Calculated properties

Compound  Symmetry  Method  Result
FeAl3  P42/mnm  PBE  volume of the conventional unit cell (Z = 4) 250.1 Å³; volume per atom 15.63 Å³
PbSnSTe  P2₁/m, no. 11  vdW-DF-cx  volume of the conventional unit cell 227.7 Å³; number of atoms in the cell 8; volume per atom 28.47 Å³
Si2ClF3  Cm  r2SCAN+rVV10  volume of the conventional unit cell (Z = 2) 231.1 Å³
CsZnVF₆  Imma, no. 74  r²SCAN  volume of the conventional unit cell (36 atoms) 565.9 Å³
Sr₅Cu  P4/mmm, no. 123  HSE06  volume of the conventional unit cell (6 atoms) 279.0 Å³
In5N2P3  R3m  r²SCAN  volume of the conventional unit cell (hexagonal axes, Z = 3) 643.7 Å³
ErBiI₆  C2, no. 5  r2SCAN+rVV10  volume of the conventional unit cell (16 atoms) 680.0 Å³
Ga₄SbAs₃  P-43m, no. 215  PBE+D3  volume of the conventional unit cell 200.1 Å³; number of formula units Z 1; volume per atom 25.01 Å³